Calculated properties

1. LuMnO<sub>3</sub> (space group P6<sub>3</sub>cm): r²SCAN+D4 K<sub>0</sub> 179 GPa
2. ZrNiGe2 (space group P4/nmm): DFT-r2SCAN plasma energy ħω_p 3.86 eV, v<sub>F</sub>,rms 4.11 ×10⁵ m/s, figure of merit ρ<sub>0λ</sub> 15.0 ×10⁻¹⁶ Ω m², minimum unscreened plasma frequency 3.49 eV, ω<sub>p</sub>,max 4.04 eV, resistivity × MFP along the best axis 13.6 ×10⁻¹⁶ Ω m²
3. Pt<sub>2</sub>CuIn (space group P4/mmm): DFT-r2SCAN mean Bader atomic volume of platinum 18.6 Å³, mean Bader atomic volume of copper 11.2 Å³, mean Bader atomic volume of indium 13.3 Å³
4. PdCrTeO<sub>6</sub> (space group P4<sub>2</sub>nm), (001) slab, top layer PdO<sub>2</sub>, then Te: DFT-r2SCAN work function φ 5.4 eV
5. Ti<sub>2</sub>Ni<sub>2</sub>GaBi (space group I-42d), evaluated at temperature T = 300 K: DFT-r2SCAN a-axis κ<sub>ph</sub> within one 100 nm crystallite 4.8 W m-1 K-1, lattice thermal conductivity along the b axis within a single 100 nm grain 4.8 W m-1 K-1, c-axis lattice thermal conductivity of a single 100 nm grain 3.9 W m-1 K-1
6. Hf4O (space group Fdd2): DFT-r2SCAN optical reflectivity R at 450 nm 53 %, optical reflectivity R at 550 nm 53 %, optical reflectivity R at 633 nm 52 %, optical reflectivity R at 650 nm 52 %
7. monoclinic BiAl₂BO₆ (space group C2, No. 5): SevenNet-0 (machine-learned potential) enthalpy of formation -2.4 eV atom⁻¹
8. skutterudite ThOs<sub>4</sub>As<sub>12</sub>: DFT-r2SCAN (remark: without LO-TO splitting) highest Γ-point phonon frequency 283 cm⁻¹
9. ZnMn<sub>2</sub>O<sub>4</sub> (space group Cm): r²SCAN+U C44 58.7 GPa, C55 48.4 GPa, C66 64.7 GPa, C15 -16.0 GPa, C25 22.2 GPa, C35 6.1 GPa
10. MgTi<sub>2</sub>Ga<sub>2</sub> (space group P4/mbm): DFT-r2SCAN K<sub>0</sub> 105 GPa
11. CsGdS2 (space group R-3m): r²SCAN+rVV10 frequency of the highest phonon mode 284 cm⁻¹, maximum ω<sub>LO</sub>(Γ) 280 cm⁻¹, average phonon frequency 149 cm⁻¹, T<sub>D</sub> derived from the average phonon frequency 285 K, maximum phonon gap 30 cm⁻¹, phonon zero-point energy E<sub>ZP</sub> 27.7 meV per atom
12. Ra4ThO6 (space group R-3c): DFT-HSE06 calculated direct gap E<sub>g</sub>^dir 3.94 eV
13. CdHgZn<sub>2</sub>S<sub>3</sub>Se (space group Cm): DFT-HSE06 mean atomic volume 24 Å³/atom
14. P<sub>2</sub>Se<sub>2</sub>O<sub>9</sub> (space group Cc): DFT-r2SCAN (remark: signs depend on the cell's orientation) Pockels coefficient r<sub>23</sub> -2.18 pm/V, Pockels coefficient r<sub>21</sub> -2.11 pm/V, Pockels coefficient r<sub>53</sub> -2.00 pm/V, Pockels coefficient r<sub>42</sub> -0.87 pm/V
15. GeNb<sub>2</sub>O<sub>6</sub> (space group Cc), electrons: HSE06 + spin-orbit coupling (S²σ/τ)_max at T = 300 K 16 ×10¹⁰ W/(m K² s), (S²σ/τ)_max at T = 600 K 21 ×10¹⁰ W/(m K² s), (S²σ/τ)_max at T = 900 K 24 ×10¹⁰ W/(m K² s)
16. Ga<sub>8</sub>Ge (space group Fmmm): DFT-r2SCAN enthalpy of formation 0.1 eV atom⁻¹
17. amorphous B<sub>28</sub>C<sub>65</sub>H<sub>7</sub> (ρ = 1.862 g/cm³): r²SCAN+rVV10 (remark: a learned potential made the glass; this method failed its lab check; its conductivities tend to be low) diffuson thermal conductivity (Allen-Feldman) at 300 K 1.51 W m-1 K-1, 300 K thermal diffusivity 0.863 mm²/s
18. AgNO3 (space group R-3c): DFT-r2SCAN E_above_hull 8 meV per atom, E<sub>coh</sub> 3.53 eV atom⁻¹, theoretical density 4.31 g/cm^3; vs measured: AgNO3 (Pbca): density = 4.352 g/cm³ (given as specific gravity)
19. Fe<sub>2</sub>PtCu (space group P4/mmm): DFT-r2SCAN site-resolved magnetic moment (Fe) 3.10 Bohr magnetons, site-resolved magnetic moment (Pt) 0.36 Bohr magnetons, site-resolved magnetic moment (Cu) 0.13 Bohr magnetons
20. C6H8MnO4S2 (space group P21212): r²SCAN+rVV10 θ<sub>CW</sub> -14 K
21. CsBF<sub>4</sub> (space group Pnma): DFT-r2SCAN electron Fröhlich coupling constant 6.37, mean polar LO phonon energy 24 meV
22. Ag<sub>2</sub>BeGeS<sub>4</sub> (space group I-4), Ge-site Sb: r²SCAN with HSE06 band edges zero-phonon line energy E<sub>ZPL</sub> for capture of a hole by the defect with charge 0 1.36 eV, reorganisation energy λ for hole capture by a centre of charge 0 0.44 eV, mean phonon energy E<sub>ph</sub> for capture of a hole by the 0 charge state 33 meV, lower-bound estimate of the Huang–Rhys parameter S for hole trapping in charge state 0 13.3, crossing-point barrier for nonradiative multiphonon hole capture by the center in charge state 0 0.49 eV, vertical emission energy for radiative hole capture by the 0 state 0.93 eV
23. NbFe4Ni (space group F-43m): DFT-r2SCAN enthalpy of formation 0.0 eV atom⁻¹
24. Ca2Pt3In5 (space group Cmc21): DFT-r2SCAN N(E<sub>F</sub>) with SOC 0.46 per eV per atom